Calculated properties

hexagonal graphite (C), ε_biax = +1% in the (0001) plane, all other strains zero by r2SCAN+rVV10 → energy relative to the unstrained cell 6.669 meV/atom, mean in-plane stress, positive in tension 12.35 GPa